Simulation summary

At the HISS level, Ag2HgGeSe4 [I-4] shows a calculated minimum direct band gap of 1.294 eV and a direction-averaged hole mass mh (harmonic mean) of 0.415 m_e.

According to r²SCAN, AgMgY [P6̄2m] has an ε2^inter(0.5 eV) of 102, an ε2^inter(0.75 eV) of 44, an ε2^inter(1 eV) of 24, an ε2^inter(1.25 eV) of 20, an ε2^inter(1.5 eV) of 20 and an ε2^inter(2 eV) of 16.